Ba2Ag4Au3In [P-4m2] was studied in DFT (r2SCAN), where its reflectivity at 450 nm equals 50 %, its reflectivity at 550 nm equals 60 %, its reflectivity at 633 nm equals 70 % and its reflectivity at 650 nm equals 71 %.
Within DFT (r2SCAN), Ni31Si12 [P321] is found to have a reflectivity at 450 nm of 47 %, a reflectivity at 550 nm of 55 %, a reflectivity at 633 nm of 58 % and a reflectivity at 650 nm of 59 %.
Within r2SCAN+rVV10, C₁₂H₂AgCl₂N₄ [P2/c, #13] is found to have a reflectivity at 450 nm of 17 %, a reflectivity at 550 nm of 9 %, a reflectivity at 633 nm of 9 % and a reflectivity at 650 nm of 10 %.
Within DFT (r2SCAN), YRhSi₃ [Cmmm, #65] is found to have a reflectivity at 450 nm of 42 %, a reflectivity at 550 nm of 42 %, a reflectivity at 633 nm of 43 % and a reflectivity at 650 nm of 44 %.
ScPd₅Si [P4/mmm, #123] was studied in DFT (r2SCAN), where its reflectivity at 450 nm equals 59 %, its reflectivity at 550 nm equals 61 %, its reflectivity at 633 nm equals 57 % and its reflectivity at 650 nm equals 56 %.
Mg₃Ni₆Ga₂ [Im3̄m, #229] was studied in DFT (r2SCAN), where its reflectivity at 450 nm equals 59 %, its reflectivity at 550 nm equals 59 %, its reflectivity at 633 nm equals 61 % and its reflectivity at 650 nm equals 63 %.
WCrSi₄ [P4/mmm, #123] was studied in DFT (r2SCAN), where its reflectivity at 450 nm equals 49 %, its reflectivity at 550 nm equals 47 %, its reflectivity at 633 nm equals 45 % and its reflectivity at 650 nm equals 45 %.
La8ZnIn2 [C2/m] was studied in DFT (r2SCAN), where its reflectivity at 450 nm equals 65 %, its reflectivity at 550 nm equals 63 %, its reflectivity at 633 nm equals 64 % and its reflectivity at 650 nm equals 64 %.